Calculated properties

[DFT-PBE] orthorhombic B6Dy2Ni3 (Cmmm) (remark: 4f moments left out): magnetic moment = 0.00 μB per formula unit
[DFT-PBEsol] tetragonal C4NbTaTi2 (I-4m2): magnetic moment per formula unit = 0.00 μB
[HSE06+D3] triclinic BErH6 (P-1) (remark: 4f moments left out): magnetic moment = 0.00 μB per formula unit
[DFT-r2SCAN] tetragonal O4TcV (I41md): magnetic moment per formula unit = 0.00 μB
[r²SCAN+rVV10] rhombohedral NbO6Re (R3): net magnetic moment = 0.00 μB/formula unit
[DFT-r2SCAN] UCN (C2/m) (remark: the magnetic order is undecided): net moment = 1.21 μB/formula unit
[DFT-PBEsol] MnPt5 (Cmmm): magnetic moment = 4.41 μB per formula unit
[PBE+U] rhombohedral F12K2Ni3Sn (R-3m) (remark: another spin order may be lower): total magnetic moment = 2.00 μB per formula unit
[DFT-r2SCAN] tetragonal InPu2Rh2 (P4/mbm): total magnetization per formula unit = 9.79 Bohr magnetons
[r²SCAN+rVV10] triclinic Fe2HfSe4 (P-1): total magnetic moment = 0.25 μB/formula unit
[PBE+D3] wolframite-type manganese tungsten oxide (remark: D3 may have made this false; in its own antiferromagnetic order): total magnetic moment = 0.00 μB per formula unit
[DFT (LDA)] rhombohedral KSe2Ti (R3m): magnetic moment = 0.00 μB/formula unit
[mBEEF] trigonal Cu2F8Ti (P-3m1) (remark: another spin order may be lower): total magnetic moment per formula unit = 2.00 μB
[r²SCAN+rVV10] LiAuO2 (C2/m): magnetic moment = 0.00 μB/formula unit
[r²SCAN+rVV10] orthorhombic BaHfSe3 (Cmcm): magnetic moment per formula unit = 0.00 μB
[DFT-r2SCAN] hexagonal Cs2F5GeI (P-6): magnetic moment = 0.00 μB/formula unit
[DFT-r2SCAN] orthorhombic N4ScTi3 (Cmmm): total magnetic moment = 0.00 μB per formula unit
[r²SCAN+D4] Cd(SCN)2 (C2/m): magnetic moment = 0.00 μB per formula unit
[DFT-PBEsol] monoclinic As2RhTa2Tc (P21/m): total spin moment = 0.00 μB per formula unit
[DFT-r2SCAN] triclinic KNiPaS4 (P-1): magnetic moment = 0.00 μB/formula unit
[DFT-r2SCAN] CaMn2 (P63/mmc): total magnetic moment = 0.00 μB per formula unit
[PBE+U] hexagonal AgEu5Sn3 (P63/mcm) (remark: another spin order may be lower): net moment per formula unit = 36.4 μB
[r²SCAN+rVV10] trigonal BrCoY (P-3m1): magnetic moment per formula unit = 1.09 μB
[DFT-r2SCAN] orthorhombic B4HfV (Pbam): magnetic moment per formula unit = 0.00 μB
[r²SCAN+rVV10] monoclinic BiI2Sb (C2/m): total spin moment = 0.00 μB per formula unit
[RPBE] γ′-CFe4: net magnetic moment = 8.2 μB per formula unit
[DFT-PBEsol] trigonal Ca3Cd5Cu (P-3m1): net magnetic moment = 0.00 μB per formula unit
[r²SCAN+rVV10] tetragonal Be2Si2Th (I4/mmm): magnetic moment = 0.00 μB/formula unit
[HSEsol] monoclinic AgLuMg3S5 (Cm): magnetic moment = 0.00 μB per formula unit
[r²SCAN+rVV10] NaSr4Ni4PtCu2 (P-3m1): total magnetization per formula unit = 0.00 Bohr magnetons
[DFT-r2SCAN] tetragonal LiZnPS4 (lithium zinc thiophosphate) (I-4): total spin moment = 0.00 μB per formula unit
[DFT-PBEsol] tetragonal GdGePt3 (P4mm) (remark: other calculations of this phase find no net moment): total magnetic moment = 7.01 μB/formula unit